r²SCAN with the gap of HSE06, with independent particles run on infinite-layer CaCuO2, gap: HSE06, wavelength: 223, period: 100, width: 30, height: 150 finished: film RI at 223 nm = 1.82, extinction coefficient κ of the film at a wavelength of 223 nm = 0.66